Computed values

DFT-LDA predicts that ClCsF6 [#166] has a volume of the unit cell (hexagonal axes, Z = 3) of 374.7 Å³. DFT (PBEsol) gives RbK2Ag3Sb2 [R-3m] a volume of the unit cell (hexagonal axes) of 731.6 Å³ and a number of formula units Z of 3.